- Mn2Rh3Pt3 (Pmmm): r2SCAN net moment 0.00 μB/formula unit
- BaLaFeAsO6 (Cm): HSE06 (remark: another spin order may be lower) total magnetic moment 4.0 μB/formula unit
- Lu3AlN (Pm-3m): r2SCAN net moment per formula unit 0.00 μB
- Ba₂WRe₂O₁₂ (C2/c, #15): r2SCAN total magnetic moment 0.00 μB per formula unit
- Li₂Be(CO₃)₂ (P1, #1): HSE06 total spin moment 0.00 μB per formula unit
- MnFe₄Ge₃ (Im-3m, #229): r2SCAN (remark: another spin order may be lower) magnetic moment 10.89 μB/formula unit
- Tl₂HgSe₂ (Pbam, #55): rev-vdW-DF2 net magnetisation per formula unit 0.00 μ_B
- MgHgZn (P6₃/mmc, #194): r2SCAN magnetic moment 0.00 μB/formula unit